crystal  space group  system  theory  remark  result
BaZnSi  P6$_{3}$/mmc  conduction-band electrons  r²SCAN+SOC  The undoped crystal's own electrons and holes change the coefficient by 10 μV/K or more up to 10²¹ per cm³ at 300 K, up to 10²¹ at 600 K and up to 10²¹ at 900 K, and the second set's often at heavier doping and lower temperature too. Those values, of which some even have their sign reversed, hang on the overlap, and on giving electrons and holes the same relaxation time. r2SCAN can close a real gap. HSE06 gives these bands no gap  thermopower at 600 K for a doping level of 1e+18 cm⁻³ -2 μV K⁻¹; thermopower at 600 K for a doping level of 1e+19 cm⁻³ -2 μV K⁻¹; thermopower at 600 K for a doping level of 1e+20 cm⁻³ -2 μV K⁻¹; thermopower at 600 K for a doping level of 1e+21 cm⁻³ -7 μV K⁻¹
HP-potassium triborate  C2/c  hole-type charge carriers  r²SCAN+SOC  The holes are so heavy that they may hop rather than move in bands, which the calculation assumes  thermopower at 600 K for a doping level of 1e+18 cm⁻³ 757 μV K⁻¹; thermopower at 600 K for a doping level of 1e+19 cm⁻³ 558 μV K⁻¹; thermopower at 600 K for a doping level of 1e+20 cm⁻³ 360 μV K⁻¹; thermopower at 600 K for a doping level of 1e+21 cm⁻³ 160 μV K⁻¹
GaNbF$_{6}$  R-3  conduction-band electrons  r²SCAN+SOC  The electrons are so heavy that they may hop rather than move in bands, which the calculation assumes  thermopower at 600 K for a doping level of 1e+18 cm⁻³ -842 μV K⁻¹; thermopower at 600 K for a doping level of 1e+19 cm⁻³ -643 μV K⁻¹; thermopower at 600 K for a doping level of 1e+20 cm⁻³ -445 μV K⁻¹; thermopower at 600 K for a doping level of 1e+21 cm⁻³ -246 μV K⁻¹
VBO$_{4}$  I-4  hole-type charge carriers  r²SCAN+SOC  -  thermopower at 600 K for a doping level of 1e+18 cm⁻³ 854 μV K⁻¹; thermopower at 600 K for a doping level of 1e+19 cm⁻³ 656 μV K⁻¹; thermopower at 600 K for a doping level of 1e+20 cm⁻³ 457 μV K⁻¹; thermopower at 600 K for a doping level of 1e+21 cm⁻³ 262 μV K⁻¹
AgIn$_{2}$SbTe$_{2}$  Cmc2$_{1}$  hole-type charge carriers  r²SCAN+SOC  The undoped crystal's own electrons and holes change the coefficient by 10 μV/K or more up to 10¹⁸ per cm³ at 300 K, up to 10¹⁹ at 600 K and up to 10²⁰ at 900 K, and the second set's often at heavier doping and lower temperature too. Those values, of which some even have their sign reversed, hang on the gap, and on giving electrons and holes the same relaxation time. r2SCAN usually makes a gap too narrow. HSE06 gives these bands a gap of 0.35 eV  thermopower at 600 K for a doping level of 1e+18 cm⁻³ -73 μV K⁻¹; thermopower at 600 K for a doping level of 1e+19 cm⁻³ 231 μV K⁻¹; thermopower at 600 K for a doping level of 1e+20 cm⁻³ 177 μV K⁻¹; thermopower at 600 K for a doping level of 1e+21 cm⁻³ 52 μV K⁻¹
HfNb$_{3}$O$_{6}$  R-3  conduction-band electrons  r²SCAN+SOC  The undoped crystal's own electrons and holes change the coefficient by 10 μV/K or more up to 10¹⁸ per cm³ at 900 K, and the second set's often at heavier doping and lower temperature too. Those values hang on the gap, and on giving electrons and holes the same relaxation time. r2SCAN usually makes a gap too narrow. HSE06 gives these bands a gap of 2.00 eV; The electrons are so heavy that they may hop rather than move in bands, which the calculation assumes  thermopower at 600 K for a doping level of 1e+18 cm⁻³ -768 μV K⁻¹; thermopower at 600 K for a doping level of 1e+19 cm⁻³ -569 μV K⁻¹; thermopower at 600 K for a doping level of 1e+20 cm⁻³ -370 μV K⁻¹; thermopower at 600 K for a doping level of 1e+21 cm⁻³ -163 μV K⁻¹
CsBaPS$_{4}$  Pnma  conduction-band electrons  HSE06+SOC  -  thermopower at 600 K for a doping level of 1e+18 cm⁻³ -531 μV K⁻¹; thermopower at 600 K for a doping level of 1e+19 cm⁻³ -335 μV K⁻¹; thermopower at 600 K for a doping level of 1e+20 cm⁻³ -154 μV K⁻¹; thermopower at 600 K for a doping level of 1e+21 cm⁻³ -47 μV K⁻¹
AgCuGa$_{2}$Te$_{2}$Se$_{2}$  C2  conduction-band electrons  r²SCAN+SOC  The undoped crystal's own electrons and holes change the coefficient by 10 μV/K or more up to 10¹⁸ per cm³ at 900 K, and the second set's often at heavier doping and lower temperature too. Those values hang on the gap, and on giving electrons and holes the same relaxation time. r2SCAN usually makes a gap too narrow. HSE06 gives these bands a gap of 1.07 eV  thermopower at 600 K for a doping level of 1e+18 cm⁻³ -277 μV K⁻¹; thermopower at 600 K for a doping level of 1e+19 cm⁻³ -123 μV K⁻¹; thermopower at 600 K for a doping level of 1e+20 cm⁻³ -73 μV K⁻¹